Computed values

LaNpTe6 (Amm2, orthorhombic)
functional: r²SCAN+rVV10
net magnetic moment μ: 0.00 μ_B/atom

Nb3V3Pt2 (Pmm2, orthorhombic)
functional: r2SCAN
net magnetic moment μ: 0.07 μ_B/atom

La4Bi2MgO4 (I4/mmm)
functional: r2SCAN
net magnetic moment μ: 0.00 μ_B/atom

Sn5GeO12 (Pmmm, orthorhombic)
functional: r²SCAN+rVV10
net magnetic moment μ: 0.00 μ_B/atom